Simulation summary

1. La2Ni2Ga (C2/c): r2SCAN meta-GGA Ga 4s electron count per atom (filled states) 1.2, barycentre of the filled part of the Ga 4s band referenced to the Fermi energy -6.57 eV, Ga 4p electron count per atom (filled states) 2.3, barycentre of the filled part of the Ga 4p band referenced to the Fermi energy -2.17 eV
2. rhombohedral CaLa3Ni8 (R3m, #160): r2SCAN meta-GGA La 5d electron count per atom (filled states) 2.7, barycentre of the filled part of the La 5d band referenced to the Fermi energy -2.71 eV, La 4f electron count per atom (filled states) 0.3, barycentre of the filled part of the La 4f band referenced to the Fermi energy -1.86 eV, Ni 3d electron count per atom (filled states) 8.9, barycentre of the filled part of the Ni 3d band referenced to the Fermi energy -1.83 eV
3. monoclinic Ac2GaSi (P2_1/m, #11): r2SCAN meta-GGA Ga 4p electron count per atom (filled states) 2.2, barycentre of the filled part of the Ga 4p band referenced to the Fermi energy -2.40 eV, Si 3p electron count per atom (filled states) 2.8, barycentre of the filled part of the Si 3p band referenced to the Fermi energy -2.32 eV
4. cubic Zr6In2S (Fm-3m, #225): r2SCAN meta-GGA Zr 4d electron count per atom (filled states) 3.1, occupied Zr 4d band centre relative to the VBM -1.52 eV, In 5s electron count per atom (filled states) 1.2, occupied In 5s band centre relative to the VBM -5.83 eV, In 5p electron count per atom (filled states) 2.5, occupied In 5p band centre relative to the VBM -2.02 eV
5. triclinic C18H15Cl6NO5 (P1, #1): r²SCAN+rVV10 N 2p electron count per atom (filled states) 3.7, occupied N 2p band centre relative to the VBM -5.58 eV, Cl 3p electron count per atom (filled states) 5.0, occupied Cl 3p band centre relative to the VBM -3.71 eV
6. tetragonal Mg4PdPt15 (P4/mmm, #123): r2SCAN meta-GGA Pd 4d electron count per atom (filled states) 9.3, barycentre of the filled part of the Pd 4d band referenced to the Fermi energy -2.79 eV, Pt 5d electron count per atom (filled states) 9.0, barycentre of the filled part of the Pt 5d band referenced to the Fermi energy -3.34 eV
7. Ba2Rh3 (Cmce): r2SCAN meta-GGA Ba 5p electron count per atom (filled states) 5.9, barycentre of the filled part of the Ba 5p band referenced to the Fermi energy -13.39 eV, Rh 4d electron count per atom (filled states) 8.5, barycentre of the filled part of the Rh 4d band referenced to the Fermi energy -1.94 eV
8. monoclinic RbCoCrTe3 (P2_1/m, #11): r²SCAN+rVV10 Te 5s electron count per atom (filled states) 1.8, barycentre of the filled part of the Te 5s band referenced to the Fermi energy -11.13 eV, Te 5p electron count per atom (filled states) 4.6, barycentre of the filled part of the Te 5p band referenced to the Fermi energy -2.68 eV
9. orthorhombic Ca2FeIr2 (Immm, #71): r2SCAN meta-GGA Fe 3d electron count per atom (filled states) 6.6, barycentre of the filled part of the Fe 3d band referenced to the Fermi energy -2.95 eV, Ir 5d electron count per atom (filled states) 8.4, barycentre of the filled part of the Ir 5d band referenced to the Fermi energy -2.63 eV
10. triclinic C17H16Br2N2 (P-1, #2): r²SCAN+rVV10 Br 4p electron count per atom (filled states) 5.0, occupied Br 4p band centre relative to the VBM -2.92 eV
11. rhombohedral SrRhZnIn (R3m, #160): r2SCAN meta-GGA In 5p electron count per atom (filled states) 2.5, barycentre of the filled part of the In 5p band referenced to the Fermi energy -2.29 eV
12. orthorhombic YSc2Ni4Si4 (Immm, #71): r2SCAN meta-GGA Si 3p electron count per atom (filled states) 3.2, barycentre of the filled part of the Si 3p band referenced to the Fermi energy -3.31 eV